Simulation summary

Ga$_3$Tl$_3$SeS$_2$Te$_3$ [P1], at 2 GPa; rVV10; longest distance from S to its first shell of neighbours: 2.278 Å; change in volume: -11.50 %
C18H12CuS12 [P-1], +0.75% biaxial strain in the (010) plane; r2SCAN+D3(BJ); longest distance from S to its first shell of neighbours: 1.743 Å; strain normal to the (010) plane: -0.488 %